orthorhombic SrSc$_{2}$Te$_{4}$ in Pnma | r2SCAN+rVV10 shifted to the HSE06 gap | calculated absorption threshold measured from the band-gap energy: 0.53 eV | absorption threshold for vertical transitions at α = 10 μm⁻¹: 2.08 eV | coefficient of direct absorption for 589 nm light: 11 per μm | maximum theoretical PV efficiency for a 0.5-micrometer-thick absorber (direct absorption only): 19.3 %
Cs6TaP4 in P63mc | r2SCAN+rVV10 | net spin moment with SOC: 0.91 μB per formula unit
triclinic C$_{6}$H$_{12}$CuN$_{6}$O$_{10}$ in P$\bar{1}$ | r2SCAN+rVV10 | formation energy: -0.53 eV atom⁻¹
Pd8Zn2In in C2/m | r2SCAN | interband imaginary permittivity ε″ at 3 eV: 11 | interband imaginary permittivity ε″ at 5 eV: 5.6
Y3Mg3PdCuAl in P-6 | r2SCAN | unscreened Drude ħω_p: 3.57 eV | smallest principal Drude plasma energy ħω_p: 2.69 eV | lowest plasmon energy: 12.09 eV | localized surface plasmon resonance quality factor −ε$_{1}$/ε$_{2}$ at 633 nm: 0.35 | opaque-surface solar absorptance α$_{sol}$: 36 % | T$_{lum}$ (film thickness 10 nm): 27 %
La5Rh2Pt2 in Cmce | r2SCAN | ρλ product along the least favorable axis: 54.7 ×10⁻¹⁶ Ω m²
cubic ScRu$_{2}$Si in Fm$\bar{3}$m | r2SCAN | reflectivity at 450 nm: 43 % | reflectivity at 550 nm: 48 % | reflectivity at 633 nm: 41 % | reflectivity at 650 nm: 39 %
orthorhombic Ta$_{4}$RhC$_{2}$ in Cmcm | r2SCAN | N_5d(E$_{F}$) of Ta in states/(eV·Ta atom): 0.51 | N_4d(E$_{F}$) of Rh in states/(eV·Rh atom): 0.68 | N_2p(E$_{F}$) of C in states/(eV·C atom): 0.10
hexagonal Rh$_{2}$B$_{3}$ in P6$_{3}$/mmc | PBEsol | bulk modulus: 277 GPa
Zr2TaFe8Al in R3m | r2SCAN | ρλ product along the least favorable axis: 20.4 ×10⁻¹⁶ Ω m² | spin polarization of the current: 17 %
HfZr2N4 in Cmcm, holes | HSE06 with spin–orbit coupling | thermopower at 900 K for a doping level of 1e+18 cm⁻³: 76 uV/K | thermopower at 900 K for a doping level of 1e+19 cm⁻³: 441 uV/K | thermopower at 900 K for a doping level of 1e+20 cm⁻³: 283 uV/K | thermopower at 900 K for a doping level of 1e+21 cm⁻³: 118 uV/K
MoO3 in Pna21, Ta on Mo's site | r2SCAN with HSE06 band edges | spectral width of the emission at room temperature (e⁻ capture, initial q = 0): 0.65 eV
triclinic (NH$_{4}$)$_{3}$NaLiAl$_{7}$SnF$_{30}$ in P1, start: r²SCAN | GW (G0W0 from r2SCAN) | calculated energy gap: 10.45 eV
tetragonal CaAl$_{2}$S$_{4}$ in I422 | PBEsol (remark: doubtful) | m$_{h}$* (harmonic average over directions): 1.090 mₑ
orthorhombic HfZrPt in Fmmm | r2SCAN | average net Bader charge per Hf atom: 1.00 e | average net Bader charge per Zr atom: 0.99 e | average net Bader charge per Pt atom: -2.00 e
21H-SiC | r2SCAN | m* of holes parallel to the (001) plane: 1.2 mₑ | effective hole mass along the crystallographic c axis: 11 mₑ [observed: SiC (4H, P63mc): hole mass = 1.75 m_e (along c, 298 K); SiC (6H, P63mc): hole mass = 0.66 m_e (in the basal plane)]
alpha-SrCr$_{2}$O$_{4}$, for T = 600 K | r2SCAN+U | phonon frequency at which cumulative κ$_{lat}$ reaches 50% of the total: 123 cm⁻¹ | phonon frequency at which cumulative κ$_{lat}$ reaches 90% of the total: 298 cm⁻¹
cubic Ca$_{8}$N$_{4}$S in F$\bar{4}$3m | r2SCAN | bulk/shear modulus ratio: 3.40 | speed of sound (longitudinal): 5.71 km s⁻¹ | transverse acoustic velocity: 2.63 km s⁻¹ | average speed of sound: 2.96 km s⁻¹ | Θ$_{D}$: 312 K | theoretical minimum κ$_{L}$: 0.77 W/m·K
Sr4CaO5 in I4/m | r2SCAN | Fröhlich coupling constant α for holes: 4.50 | E$_{bind}$ of the hole polaron: 277 meV | polaron-renormalised hole mass: 5.2 mₑ | average energy of the polar longitudinal-optic modes: 58 meV
Al$_{0.633}$V$_{0.367}$Sb in F$\bar{4}$3m, random substitutional alloy | r2SCAN+rVV10 | cell volume per atom: 29.5 A^3/atom
monoclinic Fe$_{3}$Rh$_{2}$Ir$_{4}$ in C2/m | r2SCAN | bulk modulus: 265 GPa
tetragonal Ba$_{2}$MgPd$_{4}$Sb$_{3}$ in P$\bar{4}$m2, neutral Sb on the Pd site ($\mathrm{Sb_{Pd}}$) (site 1 of 3), 40-atom supercell, referenced to the pure elements | HSE06 (remark: doubtful: it includes the strain energy of another functional's geometry) | ΔE$_{f}$: 1.59 eV
triclinic CsYGe$_{2}$Cl$_{8}$ in P$\bar{1}$ | r2SCAN+rVV10 | hole effective mass at 7° from [110]: 1.8 mₑ | hole effective mass at 8° from [1$\bar{1}$0]: 5.9 mₑ | hole effective mass at 6° from the normal to the ab plane: 8.6 mₑ
anticotunnite Li$_{2}$O, at 16 GPa | HSE06 | calculated minimum vertical band gap: 9.113 eV | m$_{h}$* (harmonic average over directions): 1.390 mₑ
amorphous Ge–As–Se (43 at.% Ge, 17 at.% As and 40 at.% Se) | r2SCAN+rVV10 (remark: a learned potential made the glass; this method failed its lab check; its conductivities tend to be low) | Allen-Feldman thermal conductivity at 100 K: 0.171 W/m·K | Allen-Feldman thermal conductivity at 150 K: 0.184 W/m·K | Allen-Feldman thermal conductivity at 200 K: 0.190 W/m·K | Allen-Feldman thermal conductivity at 250 K: 0.193 W/m·K | Allen-Feldman thermal conductivity at 400 K: 0.196 W/m·K | Allen-Feldman thermal conductivity at 500 K: 0.197 W/m·K
In2AlN3 in Cmc21, In vacancy, in equilibrium with the phases into which the crystal would decompose | r2SCAN with HSE06 band edges (remark: further charges may be stable) | formation energy (E$_{F}$ = E$_{g}$/2): 6.16 eV
BaCr2H6 in Cmmm | r2SCAN shifted to the HSE06 gap | real part of the refractive index for E ∥ a at 589 nm: 3.37 | n (E ∥ b, λ = 589 nm): 2.73 | n$_{c}$(589 nm): 2.32
tetragonal Co$_{2}$ZnAl in P4/mmm | r2SCAN | bare plasma frequency ω$_{pl}$: 2.89 eV | RMS Fermi velocity: 2.55 ×10⁵ m/s | resistivity–mean free path product (ρλ): 16.7 ×10⁻¹⁶ Ω m² | minimum unscreened plasma frequency: 2.85 eV | maximum plasma frequency: 2.96 eV | ρλ product along the best axis: 14.6 ×10⁻¹⁶ Ω m²
orthorhombic MgZn$_{10}$In in Pmmm | r2SCAN | cell volume per atom: 16.5 A^3/atom
tetragonal Cd$_{6}$OS$_{5}$ in P$\bar{4}$m2 | HSE06 | calculated energy gap: 1.85 eV
monoclinic CaAsP in C2 | r2SCAN | 46 component of the elastic stiffness tensor in Voigt notation: -5.3 GPa
orthorhombic KLiCu$_{2}$Cl$_{4}$ in I222 | r2SCAN+rVV10 | cell volume per atom: 22.6 A^3/atom